Formula, Space group, Functional, Result
Rb2CoPdCl6, P-3m1, r2SCAN+U+rVV10, cell volume (20 atoms) 487.4 Å³
Mg2FeRuAs2, C2/m, DFT (r2SCAN), unit cell volume 398.9 Å³; number of formula units Z 4
LaCoGe₃, I4mm, LAK, volume of the conventional unit cell 192.2 Å³; number of atoms in the cell 10; volume per atom 19.22 Å³
NaLiAl₂S₄, C222₁, optB88-vdW, unit-cell volume 710.0 Å³; number of formula units Z 4; volume per atom 22.19 Å³
Ba2LaPt, P4/nmm, r2SCAN+rVV10, volume of the conventional unit cell (8 atoms) 359.4 Å³
Co2ZnGe2, P-3m1, hybrid DFT (HSE06), conventional cell volume (5 atoms) 65.63 Å³
Ti3Sn, Cmcm, DFT (r2SCAN), unit cell volume (Z = 4) 289.0 Å³
HfW₂O₆, C2, DFT (PBEsol), unit cell volume (18 atoms) 247.4 Å³